Simulation summary

crystal, space group, theory, remark, result
PtNi5, "P-3m1, #164", MACE-MPA-0 (machine-learned potential), -, unit cell volume 72.04 Å³; number of atoms in the cell 6; volume per atom 12.01 Å³
SrNiAuZn, "R3m, #160", BLYP, -, "cell volume (hexagonal axes, Z = 3) 273.9 Å³"
InTe, Fm-3m, PBEsol+SOC, -, volume of the unit cell (Z = 4) 234.3 Å³; volume per atom 29.28 Å³
CaNbVO6, "Cm, #8", HSE06, "doubtful: the cells may differ in a second way, such as a distortion that only some of them made, so their differences needn't come from the stated change", unit cell volume 234.2 Å³; number of formula units Z 2
Nb2AuAl3, P4/mmm, r2SCAN, -, unit cell volume 98.76 Å³; number of atoms in the cell 6
TiZr4, "R-3m, #166", LDA, -, "cell volume (hexagonal axes, 15 atoms) 302.0 Å³; volume per atom 20.13 Å³"
CsICl2, "P6_3/mmc, #194", PBEsol, -, volume of the unit cell (8 atoms) 411.7 Å³; volume per atom 51.46 Å³
Zr5Si2Bi2, Cmce, r2SCAN, -, unit cell volume (Z = 4) 779.4 Å³
MgZnAsCl, "P3m1, #156", PET-MAD-S 1.6 (machine-learned potential), doubtful: the cell's symmetry or starting geometry may have kept it from a lower structure, unit-cell volume (Z = 1) 103.8 Å³
BaI4, "P2_1, #4", r²SCAN+rVV10, -, cell volume 435.9 Å³; number of formula units Z 2; volume per atom 43.59 Å³
Ag3Co2F7, "P1, #1", r²SCAN+U, -, conventional cell volume (Z = 1) 160.7 Å³
CuIn2, "Fm-3m, #225", PBEsol, -, volume of the conventional unit cell 245.2 Å³; number of atoms in the cell 12
CsWNSe2, "Pbcm, #57", r²SCAN+rVV10, -, volume of the unit cell 585.0 Å³; number of atoms in the cell 20
GaAl3As3Sb, "Ima2, #46", LAK, -, volume of the unit cell 811.4 Å³; number of formula units Z 4
Y8GeP3Se4, "R-3m, #166", r2SCAN, -, unit cell volume (hexagonal axes) 1144 Å³; number of formula units Z 3; volume per atom 23.83 Å³
NaAg2TlCl6, "R3, #146", HSE06, -, "volume of the unit cell (hexagonal axes, Z = 3) 766.3 Å³"
rock-salt PuP, -, SevenNet-0 (machine-learned potential), -, volume of the unit cell 182.4 Å³; number of formula units Z 4
NbO2, "Fmm2, #42", r²SCAN+D3(BJ), -, volume of the unit cell 149.6 Å³; number of atoms in the cell 12; volume per atom 12.46 Å³
CuSc3As2Te2, "P-4m2, #115", BEEF-vdW, -, volume of the unit cell (8 atoms) 242.0 Å³
BaAgPb, "Cmcm, #63", PBEsol, -, conventional cell volume 381.7 Å³; number of atoms in the cell 12
hcp Y, P63/mmc, PW91, -, volume of the conventional unit cell 64.93 Å³; number of atoms in the cell 2; volume per atom 32.47 Å³
Sr6Lu17AgO32, P1, HSE06, -, unit cell volume (Z = 1) 775.6 Å³
Ca2MnO3, "Immm, #71", r2SCAN, -, conventional cell volume 152.9 Å³; number of formula units Z 2
Heusler compound CrRu2Si, -, PBE, not the ground state, unit cell volume (Z = 4) 206.5 Å³; volume per atom 12.91 Å³